Within DFT-r2SCAN, Ba$_2$LaO$_3$ (Immm, orthorhombic) is found to have a u$_{rms}$(Ba) along a at 298 K of 0.087 Å, a square root of the b-axis mean-square displacement of Ba at 298 K of 0.082 Å, an rms displacement of Ba along c at 298 K of 0.090 Å, a u$_{rms}$(La) along a at 298 K of 0.069 Å, a square root of the b-axis mean-square displacement of La at 298 K of 0.103 Å and an rms displacement of La along c at 298 K of 0.082 Å.

Within DFT-r2SCAN, PdSO$_4$ (P4$_2$/m, tetragonal) is found to have an rms displacement of Pd along c at 298 K of 0.075 Å, a square root of the mean-square displacement (MSD) of Pd along an axis normal to c at 298 K of 0.097 Å, an rms displacement of S along c at 298 K of 0.070 Å, a square root of the mean-square displacement (MSD) of S along an axis normal to c at 298 K of 0.099 Å, an rms displacement of O along c at 298 K of 0.098 Å and a square root of the mean-square displacement (MSD) of O along an axis normal to c at 298 K of 0.116 Å.

Within r2SCAN+U, Sc2VO5 (P1) is found to have a u$_{rms}$(Sc) along a at 298 K of 0.073 Å, a square root of the b-axis mean-square displacement of Sc at 298 K of 0.072 Å, an rms displacement of Sc along c at 298 K of 0.068 Å, a u$_{rms}$(V) along a at 298 K of 0.061 Å, a square root of the b-axis mean-square displacement of V at 298 K of 0.064 Å and an rms displacement of V along c at 298 K of 0.060 Å.

BaZn$_2$Sn$_2$O$_7$ (I4/mmm, tetragonal) was studied in DFT-r2SCAN, where its rms displacement of O along c at 298 K equals 0.096 Å and its square root of the mean-square displacement (MSD) of O along an axis normal to c at 298 K equals 0.087 Å.